Computed values

Q: What does r²SCAN give for MgGa3Al2 (Cmmm)?
A: The Im ε<sub>inter</sub> at ħω = 3 eV is 7.0 and the Im ε<sub>inter</sub> at ħω = 5 eV is 1.3.

Task: estimate the r²SCAN result for PdIr<sub>2</sub>Mg<sub>6</sub> (No. 164).
Answer: Im ε<sub>inter</sub> at ħω = 3 eV 11 and Im ε<sub>inter</sub> at ħω = 5 eV 4.4